Calculated properties

Compound & Symmetry & System & Method & Remark & Result \\
\hline
intermetallic Mg4Ag3Bi & R-3m, no. 166 & - & r2SCAN & - & wavelength (dip in reflectance) 670 nm; reflectance (dip in reflectance) 65 % \\
intermetallic BaCaPb & Pnma, no. 62 & - & r²SCAN with spin–orbit coupling & The undoped crystal's own electrons and holes change the coefficient by 10 μV/K or more up to 10¹⁹ per cm³ at 600 K and up to 10²⁰ at 900 K, and the second set's often at heavier doping and lower temperature too. Those values, of which some even have their sign reversed, hang on the gap, and on giving electrons and holes the same relaxation time. r2SCAN usually makes a gap too narrow & undoped Seebeck coefficient (a, 300 K) 258 μV/K; undoped Seebeck coefficient (a, 600 K) 108 μV/K; undoped Seebeck coefficient (a, 900 K) 37 μV/K; undoped Seebeck coefficient (b, 300 K) -274 μV/K; undoped Seebeck coefficient (b, 600 K) -160 μV/K; undoped Seebeck coefficient (b, 900 K) -109 μV/K \\
Ga3AlPAs3 & P3m1, no. 156 & +2% equibiaxial strain in (10-10) & GW (G0W0 from PBEsol) & - & calculated smallest direct gap 1.394 eV \\
C13H14BrNO3 & C2, no. 5 & - & r²SCAN+rVV10 & - & distance to the next valence band 0.00 eV \\